Simulation summary

Cd1 P1 Sb1 (space group #5) by r2SCAN+rVV10 (remark: without LO-TO splitting) → highest phonon wavenumber at q = 0 (without LO–TO splitting) 421 cm^-1